r²SCAN run on Zr2Ti2IrCu (P4/mmm) finished: cell volume (6 atoms) = 103.6 Å³
HSE06 run on cubic AgBC4P4 (No. 215) finished: conventional cell volume = 278.4 Å³, number of atoms in the cell = 10